Calculated properties

r2SCAN run on Zn2P2S7 (#5) finished: V_zz at the Zn nucleus = -2.60 ×10²¹ V/m², Zn quadrupolar asymmetry parameter η_Q = 0.93, Zn quadrupolar coupling magnitude = 7.67 MHz, maximum zinc nuclear quadrupole resonance (NQR) frequency = 2.05 MHz, V_zz at the P nucleus = -3.08 ×10²¹ V/m², P quadrupolar asymmetry parameter η_Q = 0.81
r2SCAN + SOC run on In2Ni9Zr (#166) finished: magnetocrystalline anisotropy energy per unit volume = 0.13 MJ/m³, magneto-crystalline anisotropy energy E_MCA = 0.014 meV per magnetic atom, spin magnetization = 0.18 T
r2SCAN run on Ba5Sb2O11 (#15) finished: formation energy per atom = -2.44 eV atom⁻¹
r2SCAN run on Ni3Sn (P63/mmc), (0001) surface, ending in Ni3Sn over Ni3Sn finished: work function φ = 4.78 eV
r2SCAN + SOC run on PtSr8Si2O14 (#5) finished: valence-band spin splitting = 9 meV, CB spin splitting = 0.00 meV
PBEsol run on (100)-oriented InAuSr surface (#62), 3.8 Å slab finished: DOS within ~0.2 eV of E_F = 0.843 states/eV per atom
r2SCAN run on Ga3Pd2Mg4 (#12) finished: unscreened Drude plasma energy = 5.25 eV, minimum principal-axis bare plasma energy ħω_p,min = 4.42 eV, lowest bulk plasmon energy = 13.77 eV, negative of the ratio of the real to the imaginary part of the permittivity at 633 nm = 0.71, solar absorptance α_s (opaque) = 31 %, luminous transmittance of a 10 nm thick film = 26 %
r2SCAN run on Fe3HfGe2 (#194) finished: L* value = 78, CIELAB a* = 2, b* value = 6, CIELAB chroma C* = 6
r2SCAN run on NH4Sb4F13 (#82) finished: ⟨V_Bader⟩(N) = 14.6 Å^3, ⟨V_Bader⟩(H) = 2.8 Å^3, ⟨V_Bader⟩(Sb) = 18.0 Å^3, ⟨V_Bader⟩(F) = 15.0 Å^3
r2SCAN run on AlCuPdLa (#160) finished: shear modulus = 28.6 GPa, modulus of elasticity in tension = 76.8 GPa, Poisson ratio = 0.34, calculated density = 6.78 g/cm^3, K = 79.7 GPa, A_U = 0.78
r2SCAN+rVV10, against HSE06's band edges run on Mg4TeSe2S (#115), phosphorus atom occupying a selenium lattice site finished: acceptor ionisation energy (E_A − E_V) = 0.91 eV, energy separation between the deepest defect level and the nearest band edge = 0.91 eV, defect-related photoluminescence (PL) peak energy = 1.41 eV, classical barrier for nonradiative carrier capture = 0.92 eV
PBEsol run on Mn2Cu2Rb2Te3S (#5) (remark: not the ground state) finished: magnetic moment per atom = 1.00 μB/atom
r2SCAN run on AlLiB14 (#74) finished: electron effective mass for density of states calculations = 0.75 m_e, conduction-band effective DOS at 300 K = 1.6e+19 per cm³, energy separation between the two lowest conduction bands = 1.58 eV, m_h* = 0.82 m_e, density-of-states mass m_d* for holes = 0.83 m_e, effective valence band density of states (300 K) = 1.9e+19 per cm³
r2SCAN run on ZnSi0.25Ge0.75N2 (#33), random solid solution finished: mean atomic volume = 11.1 Å3/atom
PBEsol run on Pt2CuLi (Fm-3m) finished: elastic constant C44 = 103.6 GPa, ħω_p (directional average) = 5.937 eV, bulk resistivity × MFP, directional mean = 7.965 10⁻¹⁶ Ω m², Poisson's ratio (Voigt–Reuss–Hill average) = 0.386
r2SCAN run on Hf4AlSnN2 (P-6m2) finished: average interband contribution to Im(ε) in the 800–2500 nm range = 31
r2SCAN run on Zr2Pd2Cu2GaAl (P-4m2), neutral Pd-on-Cu antisite, 32-atom cell finished: DOS within ~0.4 eV of E_F = 0.416 states/eV per atom
HISS+SOC run on YPt2B2C (I4/mmm), +2% uniaxial strain along [001] finished: DOS within ~0.2 eV of E_F = 0.276 states/eV per atom
r2SCAN + SOC run on PdSrO3 (#63) finished: r2SCAN band gap with spin-orbit coupling = 0.87 eV
r2SCAN+rVV10 run on InLaPbCl6 (#163) finished: formation energy relative to the convex hull = 107 meV per atom, energy of cohesion = 3.86 eV atom⁻¹, calculated density = 3.70 g/cm^3, DFT+SOC formation energy = -1.844 eV atom⁻¹
r2SCAN run on SrGe7P12 (R-3) finished: C15 = -7.3 GPa
HSE06 run on NbAlO4 (#30), under uniaxial strain of +0.8% in the [100] direction finished: lattice parameter along the a axis = 4.847 Å, cell parameter along the b axis = 4.572 Å, c lattice constant = 5.449 Å, calculated density = 5.058 g/cm^3, average nearest-neighbor distance = 1.888 Å, shortest Al–neighbor distance in the first coordination shell = 1.850 Å
r2SCAN+U+rVV10 run on K2NaMnCl6 (I4/m) finished: magnetic ordering (Curie) temperature = 20 K, mean-field critical temperature = 25 K, T_CW = 25 K, bandwidth of the spin-wave dispersion = 4.6 meV, magnon stiffness = 27 meV Å², micromagnetic exchange constant = 0.17 pJ/m
PBE0 run on beta-Si3N4, carbon atom occupying a nitrogen lattice site next to a nitrogen vacancy finished: binding energy (isolated defects minus complex) for (C(N)-V(N))^•• from C(N)^• + V(N)^• = 0.27 eV, binding energy (isolated defects minus complex) for (C(N)-V(N))^× from C(N)′ + V(N)^• = 1.23 eV, binding energy (isolated defects minus complex) for (C(N)-V(N))′ from C(N)′ + V(N)^× = 0.56 eV, binding energy (isolated defects minus complex) for (C(N)-V(N))′′ from C(N)′ + V(N)′ = -0.20 eV, binding energy (isolated defects minus complex) for (C(N)-V(N))′′′ from C(N)′ + V(N)′′ = -0.77 eV
HISS run on In2Rh8TiHf5 (#10), +2.4% biaxial strain in (100), no Poisson relaxation finished: DOS within ~0.4 eV of E_F = 0.431 states/eV per atom
HSE06 run on PuMgSr2O6 (#14) finished: calculated band gap including spin-orbit coupling = 3.53 eV
r2SCAN+rVV10 run on EuSr2Te3 (#164) finished: on-site magnetic moment m_Eu = 6.91 μB
r2SCAN run on Mo4W3Ta4 (#12) finished: mean atomic volume = 16.4 Å3/atom
r2SCAN run on HoCuAl (P-62m) finished: calculated density = 7.61 g/cm^3, E_hull (compound itself excluded from the hull) = -56 meV per atom, total DOS at the Fermi energy = 0.59 per eV per atom
HSE06 + SOC run on In2CaO4 (#63), n-type conduction finished: S (900 K, doping 1e+18 cm⁻³) = -469 μV/K, S (900 K, doping 1e+19 cm⁻³) = -274 μV/K, S (900 K, doping 1e+20 cm⁻³) = -108 μV/K
r2SCAN run on Ca6Pt2In (Immm) finished: volume dependence of the magnetic moment, ∂ln m/∂ln V = -0.69, K = 37.8 GPa
r2SCAN run on CaSiO3 (#74) finished: Si 3p electron count per atom (filled states) = 0.9, mean energy of the filled silicon 3p states measured from the valence band edge = -6.43 eV, O 2p electron count per atom (filled states) = 5.2, mean energy of the filled oxygen 2p states measured from the valence band edge = -3.24 eV